Cu3Au (111)/CuNbO3 (021) interface / r2SCAN+rVV10 (remark: this method failed a lab check: work of separation) / work of interfacial separation 0.95 J m⁻²